Computed values

PBEsol+DMFT gives a Si atom occupying an O lattice site (site 1 of 2) in tetragonal Ta₂VO₆ (tantalum vanadium oxide) in P4₂/mnm (1/24 substitution) (remark: not the ground state) a largest lasting magnetic moment of any d shell in the paramagnetic regime of 2.884 Bohr magnetons and a highest instantaneous on-site magnetic moment of the d electrons of 2.988 Bohr magnetons.

PBEsol+DMFT gives a Pt atom occupying a Rh lattice site in trigonal intermetallic Zr₃Rh₂PdAl₃ in P31m (1/6 substitution) a largest lasting magnetic moment of any d shell in the paramagnetic regime of 0.035 Bohr magnetons and a highest instantaneous on-site magnetic moment of the d electrons of 1.225 Bohr magnetons.